BaSrBi2O2Te3 (Cm) by HSE12s → conventional cell volume (18 atoms) 535.6 Å³
Mg2Si (Fm-3m) by r2SCAN+rVV10 → conventional cell volume (Z = 4) 253.3 Å³
FrMoCl6 (C2/c) by r2SCAN+U+rVV10 → conventional cell volume 909.1 Å³, number of formula units Z 4
LiCuSn4Te5 (I-4) by r²SCAN → conventional cell volume (Z = 2) 651.4 Å³
Sr2PbO4-type Cd2SnO4 by MACE-MPA-0 (machine-learned potential) → conventional cell volume 184.8 Å³, number of formula units Z 2, volume per atom 13.20 Å³
SnMoSeS3 (Pm) by PBE+D3(BJ) → conventional cell volume (12 atoms) 246.7 Å³
InPo (Pm-3m) by r2SCAN+rVV10 → conventional cell volume 60.78 Å³, number of atoms in the cell 2
Cr2SiO4 (Fddd) by revPBE → conventional cell volume 659.1 Å³, number of formula units Z 8
C15H11N3O4S (P21) by r2SCAN+rVV10 → conventional cell volume (68 atoms) 668.4 Å³
TlBi3O4Cl2 (Amm2) by r2SCAN+rVV10 → conventional cell volume (20 atoms) 390.6 Å³
MgCu2Ge (P63/mmc) by r²SCAN → conventional cell volume 117.8 Å³, number of formula units Z 2
GdAuBi (P63/mmc) by r²SCAN → conventional cell volume 318.7 Å³, number of atoms in the cell 12